{"compound": "triclinic BiMnO(AsO4)", "space_group": "P-1", "system": "temperature: 300 K", "method": "r2SCAN+U", "median mean free path of heat-carrying phonons [nm]": 35, "median group velocity of heat-carrying phonons [km/s]": 2.2, "median lifetime of heat-carrying phonons [ps]": 14}
{"compound": "monoclinic SrVO3", "space_group": "P2_1/m", "system": "temperature: 600 K", "method": "r2SCAN+U", "median mean free path of heat-carrying phonons [nm]": 12, "median group velocity of heat-carrying phonons [km/s]": 3.0, "median lifetime of heat-carrying phonons [ps]": 3.4}